## KNa₅Te₂F₂ in P4/mmm
r²SCAN results
remark: without LO-TO splitting
ω_max(Γ): 313 cm-1

## ZnSiN₂ in R-3m
LDA results
calculated E_g (direct): 2.713 eV

## Pb₂SO, atomically thin sheet
RPBE results
E_vac − E_VBM: 3.72 eV

## spinel Zn₂SiO₄
RPBE results
E_f: -1.78 eV atom⁻¹
measured: Zn2SiO4 (R-3): formation enthalpy = -1636.7 kJ/mol, or -2.4233 eV/atom (298 K)

## rock-salt CaS in Fm-3m
GGA-PBE results
Voigt-Reuss-Hill Poisson ratio ν_VRH: 0.219
polycrystalline longitudinal sound velocity: 6.553 km/s
S-wave velocity of the polycrystalline material: 3.932 km/s
Debye temperature (elastic): 453.6 K

## GaAlO₃ in R3m, (0001) in-plane biaxial strain of +1%
PBE+D3(BJ) results
electron effective mass m*: 0.29 m₀

## rock-salt AlN, +2% biaxial (111) strain at constant perpendicular cell length
GW (G0W0 from PBE) results
calculated band-gap energy: 5.41 eV
measured: unstrained AlN (wurtzite, P63mc): band gap = 5.9 eV (300 K)

## BiCuSeCl2 in Pnma
r²SCAN+D4 results
E_f: -0.74 eV atom⁻¹

## Au₃TaS₄ in R3
HSE06 results
calculated band-gap energy: 1.05 eV

## TaMo3B2C2 in Amm2
r²SCAN results
D_calc: 10.15 g/cc
E_coh: 7.02 eV atom⁻¹
density of states at the Fermi level: 0.25 per eV per atom

## Ti3MoAl2N2 in P3m1
MACE-MPA-0 (machine-learned potential) results
bulk modulus K: 178 GPa

## Hg₂TeSe in P-4m2
r²SCAN+rVV10 results
cell volume per atom: 31.8 Å³/atom

## Hf2MoSi2 in P4/mbm
r²SCAN results
E_f: -0.81 eV atom⁻¹

## ErAu in Pm-3m
PBEsol, harmonic results
maximum lattice vibrational frequency at the PBEsol level: 133 cm-1
largest imaginary phonon frequency (PBEsol, given as negative, 0 if none): 0 cm-1
lowest non-acoustic phonon frequency at Γ using the PBEsol functional (negative values denote imaginary modes): 86 cm-1

## Ac2Ru2Al in Cmce
r²SCAN results
cell volume per atom: 23.7 Å³/atom

## Li2Sr2H5Cl in P4mm
r²SCAN results
maximum phonon frequency ω_max at the Gamma point (no NAC): 1156 cm-1
frequency of the most intense IR-active mode: 542 cm-1
fraction of the total IR intensity in the strongest line: 28 %
band strength A of the most intense infrared absorption: 3827 km/mol per formula unit
total integrated infrared absorption intensity per unit volume: 95.52 km/mol per Å³